[r²SCANh] orthorhombic NbSrO2N (I212121): volume of the unit cell (Z = 4) = 260.6 Å³
[r²SCAN+D3(BJ)] trigonal GaTlSSe (P3m1): volume of the unit cell (Z = 1) = 102.7 Å³, volume per atom = 25.67 Å³
[r²SCAN+rVV10] tetragonal CuNbTi2 (P4/mmm): volume of the unit cell = 62.64 Å³, number of formula units Z = 1, volume per atom = 15.66 Å³
[r²SCAN] rhombohedral Ga2Be9Ni6Nb2 (R-3m): volume of the unit cell (hexagonal axes, Z = 3) = 588.2 Å³, volume per atom = 10.32 Å³
[r²SCAN+U] tetragonal Ta2PuRb2O7 (I4/mmm): volume of the unit cell (Z = 2) = 361.2 Å³
[GGA-PBE] InAlPAs (Pmm2): volume of the unit cell = 99.15 Å³, number of formula units Z = 1
[r²SCAN] cubic CdLi2Ge (Fm-3m): volume of the unit cell (Z = 4) = 260.6 Å³
[r²SCAN] orthorhombic Ni5Ba2Ge3 (Ibam): volume of the unit cell (40 atoms) = 869.2 Å³
[r²SCAN0] monoclinic Nb2K3AsSe11 (Cc): volume of the unit cell (68 atoms) = 1959 Å³
[SevenNet-0 (machine-learned potential)] Au2Ag2SnBi (I4mm): volume of the unit cell (Z = 2) = 266.6 Å³
[GGA-PBE] rhombohedral ZnMgO2 (R-3m): volume of the unit cell (hexagonal axes) = 121.2 Å³, number of formula units Z = 3
[PET-OMAD-S (machine-learned potential)] orthorhombic Zn3Sn2Se2Te3 (Imm2): volume of the unit cell = 479.0 Å³, number of atoms in the cell = 20